Computed values

Crystal  Theory  Remark  Cell pressure [GPa]
a-BC:H (10 at.% B, 58 at.% C and 32 at.% H, ρ = 2.536 g/cm³)  r²SCAN+rVV10  a learned potential made the glass; the glass is under strong stress  23.1